Calculated properties

Crystal; Space group; Theory; Result
rhombohedral Ti2Ta3; R-3m, #166; r2SCAN+rVV10; "unit cell volume (hexagonal axes) 264.8 Å³; number of atoms in the cell 15"
cubic Lu2ZnO4; Fd-3m, #227; r2SCAN; "volume of the unit cell (56 atoms) 751.0 Å³; volume per atom 13.41 Å³"
tetragonal Nb2Sn; I4/mmm, #139; PBEsol; "volume of the conventional unit cell 112.1 Å³; number of atoms in the cell 6"
orthorhombic V3AsN; Cmcm, #63; PET-OMAD-S (machine-learned potential); unit cell volume (Z = 4) 231.9 Å³
rhombohedral YRuRh2Ga4; R-3m, #166; r2SCAN; "unit cell volume (hexagonal axes) 389.8 Å³; number of atoms in the cell 24; volume per atom 16.24 Å³"
orthorhombic Sr2LiAuP2; Pmm2, #25; HSE06; "unit cell volume 274.1 Å³; number of atoms in the cell 12"
orthorhombic ZnAlCrS4; Imma, #74; PBE; unit cell volume (28 atoms) 508.5 Å³
CsNaBaBr4; Pnma; HSEsol; unit cell volume (Z = 4) 1221 Å³
rhombohedral LuSiH4Cl3; R-3, #148; PBE0; "conventional cell volume (hexagonal axes, Z = 6) 1362 Å³; volume per atom 25.22 Å³"
L12 TmPt3; -; PBE; "cell volume V 68.36 Å³; number of atoms in the cell 4"
monoclinic Hf2TeSe; Pc, #7; r2SCAN; "volume of the conventional unit cell 172.2 Å³; number of formula units Z 2"
orthorhombic Sb2O5; Pnma, #62; r2SCAN; "volume of the conventional unit cell 326.8 Å³; number of formula units Z 4"
cubic Pt3In7; Im-3m, #229; PBE; volume of the unit cell (Z = 4) 887.2 Å³
Co2Ni5Al7; P2/m; LDA; "volume of the conventional unit cell 158.2 Å³; number of atoms in the cell 14"
tetragonal MgV2Rh3; P4/mmm, #123; r2SCAN; "cell volume 83.86 Å³; number of formula units Z 1; volume per atom 13.98 Å³"
tetragonal Cs2AgAsBr6; P4/mmm, #123; PBEsol; unit cell volume (10 atoms) 316.8 Å³
cubic V2Pd; Fd-3m, #227; PBEsol; "volume of the conventional unit cell 320.2 Å³; number of formula units Z 8; volume per atom 13.34 Å³"
cubic Ba6MgPbO2; Fm-3m, #225; r2SCAN; "unit cell volume 1357 Å³; number of formula units Z 4; volume per atom 33.92 Å³"
hexagonal MgMo2CN2; P63/mmc, #194; PBEsol; conventional cell volume (Z = 2) 117.1 Å³
Hf3Ni2Si3; Cmcm; r2SCAN; unit cell volume (32 atoms) 480.4 Å³
trigonal Na2NbF6; P-31m, #162; r2SCAN; "conventional cell volume 120.8 Å³; number of atoms in the cell 9"
trigonal ordered W0.5Mo0.5SiC2; P3m1, #156; PBEsol; unit cell volume (8 atoms) 91.02 Å³
CdCN2; R-3m; r2SCAN+D4; unit cell volume (hexagonal axes, Z = 3) 156.8 Å³
tetragonal AgZn2GaS4; I-42m, #121; HSE06+D3; "cell volume (Z = 2) 320.0 Å³; volume per atom 20.00 Å³"